Computed values

Y₃HgTe₂ [Immm] / r²SCAN+rVV10 / volume of the conventional unit cell (Z = 2) 343.8 Å³
rhombohedral antimony selenide / PET-OMat-S+D3(BJ) (machine-learned potential) / conventional cell volume (hexagonal axes, Z = 3) 397.0 Å³
SrHfTeO₆ [P312] / DFT-HSE06 / cell volume V 132.5 Å³ / number of atoms in the cell 9
Hf3TiO8 [Immm] / PET-OMat-S (machine-learned potential) / unit-cell volume (24 atoms) 292.7 Å³ / volume per atom 12.19 Å³